Simulation summary

Crystal, Space group, System, Theory, Remark, Result
Ag6 Ca1 Sc5, Immm, -, DFT (r2SCAN), -, interband ε2 (0.5 eV) 61; interband ε2 (0.75 eV) 20; interband ε2 (1 eV) 11; interband ε2 (1.25 eV) 6.9; interband ε2 (1.5 eV) 7.0; interband ε2 (2 eV) 6.9
Ag2 Ba1 S4 V1, I222, "(011)-oriented surface, outermost layer half a plane of Ba, subsurface S", DFT (r2SCAN), -, surface energy 0.44 J/m2
Tl3La2YS6, C2/m, -, r²SCAN+rVV10, -, energy above hull 14 meV/atom; cohesive energy 4.92 eV/atom; density 5.83 g/cm³; formation energy with spin-orbit coupling -1.692 eV/atom
C6H8K2O8, P2_1/c, -, r²SCAN+rVV10, -, theoretical band gap 5.35 eV
SiGe/ScN0.39O0.91 interface, -, -, r²SCAN with hybrid band edges, a learned potential made the glass; this method failed its lab check, electron barrier 1.662 eV; hole barrier 1.426 eV
InAl2P3, Cc, Co on In's site, r²SCAN with HSE06 band edges, -, zero phonon line (electron capture at charge 0) 1.57 eV; relaxation energy (electron capture at charge 0) 0.15 eV; mean phonon energy (electron capture at charge 0) 39 meV; lower bound on the Huang Rhys factor (electron capture at charge 0) 3.8; classical barrier to nonradiative capture (electron capture at charge 0) 3.34 eV; emission peak if radiative (electron capture at charge 0) 1.42 eV
ZnSO3·5H2O, P1, -, r²SCAN+rVV10, -, energy of formation -1.16 eV/atom
Be1 Cs1 I5 Mg1, P1, -, PET-MAD-S 1.6 (machine-learned potential), -, energy of formation -1.31 eV/atom
Sc4HfRu, P4/mmm, -, DFT (r2SCAN), -, plasma frequency 2.69 eV; rms Fermi velocity 2.59 ×10⁵ m/s; resistivity times mean free path 19.1 ×10⁻¹⁶ Ω m²; lowest plasma frequency 1.77 eV; highest plasma frequency 3.04 eV; resistivity times mean free path along best axis 15.2 ×10⁻¹⁶ Ω m²
As1 Ba1 Mn1 O6, P312, -, r²SCAN+U, -, net moment 0.22 μB/atom
Se1 Si2, Cmcm, -, r²SCAN+rVV10, -, highest mode slope 5.1 cm-1/GPa; highest mode Gruneisen parameter 0.32; least Gruneisen parameter of modes from 50 cm-1 -1.5; bulk modulus 33 GPa
Co3Fe(PO4)4, Pm, -, hybrid DFT (HSE06), -, sizes of the largest moments within atomic spheres (Fe) 4.01 μB; sizes of the largest moments within atomic spheres (Co) 3.07 μB; sizes of the largest moments within atomic spheres (O) 0.14 μB
2H-chromium disulfide, P6_3/mmc, -, r²SCAN+rVV10, -, energy above hull 179 meV/atom; cohesive energy 4.00 eV/atom; density 3.78 g/cm³
Al2 Ga1 Te3, C2/m, -, r²SCAN+rVV10, without LO-TO splitting, top optical phonon 422 cm-1
Ba2 Rh2 Si1 Sn1, P4mm, -, r²SCAN+rVV10, -, states at the Fermi level 0.39 per eV per atom
CoPt2Pd, R-3m, "(11-20) surface, 4.1 Å film", hybrid DFT (HSE06), -, net moment 0.98 μB/atom